Simulation summary

r2SCAN run on AgPdSe2 (space group R3m, no. 160) finished: mean Bader basin volume (Ag) = 23.1 Å³, mean Bader basin volume (Pd) = 16.1 Å³, mean Bader basin volume (Se) = 23.6 Å³
r²SCAN+U run on CaVP2O7 (space group P-1, no. 2) finished: rms displacement at 298 K (P, a) = 0.073 Å, rms displacement at 298 K (P, b) = 0.065 Å, rms displacement at 298 K (P, c) = 0.068 Å, rms displacement at 298 K (O, a) = 0.096 Å, rms displacement at 298 K (O, b) = 0.087 Å, rms displacement at 298 K (O, c) = 0.090 Å